Computed values

Q: What does GGA-PBEsol give for V2SnC MAX phase [#194]?
A: The theoretical E_g is 0.0 eV.

Task: estimate the r²SCAN result for TiNi4Ir [C2/m].
Answer: C44 96.5 GPa, C55 73.7 GPa, C66 110 GPa, C15 45.8 GPa, C25 -31.7 GPa and C35 -6.0 GPa

Q: What does r2SCAN+rVV10 shifted to the HSE06 gap give for C14H18Ag2Br4N2 [#14]?
A: The optical absorption edge at 1 μm⁻¹ (direct transitions only) is 3.12 eV, the theoretical energy difference ΔE (absorption onset minus band gap) is 0.09 eV, the optical absorption edge at 10 μm⁻¹ (direct transitions only) is 4.94 eV, the linear absorption coefficient (direct transitions, 589 nm) is 0.00 per μm and the ideal solar conversion efficiency of a 0.5 micron thick PV cell without phonon-assisted absorption is 2.6 %.

Q: What does r2SCAN+rVV10 give for CH5ClNO3PZn [#14]?
A: The average Bader volume of Cl is 32.5 Å^3.